Calculations on Sr2Mg3Ga [R-3m] with r2SCAN yield a Vzz at the Sr nucleus of -2.14 ×10²¹ V/m², a ηQ(Sr) of 0.00, a Sr NQCC (absolute value) of 15.8 MHz, a highest pure quadrupole resonance frequency of strontium of 2.63 MHz, a Vzz at the Mg nucleus of -0.35 ×10²¹ V/m² and a ηQ(Mg) of 0.73.
With r2SCAN+rVV10, we obtain for C12H8O2N4 [C2/m, No. 12] an elastic stiffness C46 of -0.7 GPa.